First-principles data

rSCAN run on tetragonal Ti2LaCsO6 in P4/mmm (remark: doubtful) finished: electron effective mass = 0.69 mₑ
DFT (PBEsol) run on triclinic Hg4Pb2Se3S3 in P1 (remark: doubtful: it relaxed to a cell whose proportions differ from the given one's by over 8%) finished: electron effective mass = 0.41 mₑ
r2SCAN meta-GGA run on orthorhombic sodium trichloride (NaCl3) in Pnma finished: electron effective mass = 3.80 mₑ
r2SCAN+rVV10 run on (C8H14N2)Br2 in P-1 finished: electron effective mass = 2.70 mₑ
r2SCAN meta-GGA run on Cu2GeCl6 in R-3 finished: electron effective mass = 0.49 mₑ
r2SCAN meta-GGA run on CsIn3F10 in Pmma finished: electron effective mass = 0.48 mₑ
r2SCAN+U run on rhombohedral yttrium chromium borate (YCr3(BO3)4) in R32 finished: electron effective mass = 4.20 mₑ
mBEEF run on orthorhombic Cu2LiKCl4 in I222 finished: electron effective mass = 0.66 mₑ
r2SCAN+U run on rhombohedral V2TiGaO6 in R3 finished: electron effective mass = 6.10 mₑ
r2SCAN meta-GGA run on orthorhombic PtSnS4 in Imma finished: electron effective mass = 0.45 mₑ
WC run on monoclinic Sn2Ca4S3O5 in Pm, -1% biaxial strain in the (001) plane finished: electron effective mass = 0.32 mₑ
r2SCAN+U run on orthorhombic nickel gallate (NiGa2O4) in Imma finished: electron effective mass = 0.35 mₑ
r2SCAN meta-GGA run on orthorhombic ThTl3F7 in Cmcm finished: electron effective mass = 0.56 mₑ
GLLB-SC run on monoclinic Mg4HgCdS2Te3Se in Cm, 1 + 1 superlattice finished: electron effective mass = 0.16 mₑ
r2SCAN meta-GGA run on monoclinic Rh2Ti2SbAs in Pm finished: electron effective mass = 0.74 mₑ
r2SCAN meta-GGA run on monoclinic IrAcLiO5 in C2/c finished: electron effective mass = 2.30 mₑ
r2SCAN+rVV10 run on orthorhombic ordered RbBr0.25Cl0.75 in Cmmm finished: electron effective mass = 0.42 mₑ
r2SCAN+rVV10 run on monoclinic N3H13S2O8 in C2 finished: electron effective mass = 0.54 mₑ
r2SCAN+rVV10 run on monoclinic CdSb2Se4 in C2/m finished: electron effective mass = 0.22 mₑ
r2SCAN meta-GGA run on tetragonal AlInNa2Se4 in I-4 finished: electron effective mass = 0.26 mₑ
r2SCAN+rVV10 run on monoclinic UCaBr6 in C2/c finished: electron effective mass = 26.00 mₑ
r2SCAN meta-GGA run on monoclinic Al2CaSiO6 in C2 finished: electron effective mass = 0.46 mₑ
BEEF-vdW run on rhombohedral Cd3HgS3Se in R3m (remark: doubtful: the gap is so narrow that the bands may be inverted) finished: electron effective mass = 0.05 mₑ
vdW-DF3-opt2 run on tetragonal Cd3BeSe4 in I-42m finished: electron effective mass = 0.09 mₑ